Simulation summary

Bi1 In1 Pb3 (#8) was studied in r2SCAN+rVV10, where its magnetic moment per formula unit equals 0.00 μB. Rb3BP2 (C2/c) was studied in r2SCAN+rVV10, where its magnetic moment equals 0.00 μB/formula unit. Within HSE06, Co5 Mo2 Ni1 (#38) (remark: another spin order may be lower) is found to have a total spin moment of 5.49 μB/formula unit. Within r²SCAN, Cu3 La2 Na1 P3 (#194) is found to have a magnetic moment of 0.76 μB per formula unit. C3 Ta2 (#166) was studied in r²SCAN, where its magnetic moment per formula unit equals 0.00 μB. Ag1 S2 Sc1 (#166) was studied in HSE06, where its net magnetic moment equals 0.00 μB/formula unit. Within r²SCAN, Al3 O6 Sc1 (#164) is found to have a net moment per formula unit of 0.00 μB. Within r²SCAN, Ge1 N2 U2 (#139) (remark: the magnetic order is undecided) is found to have a total magnetic moment of 0.00 μB/formula unit.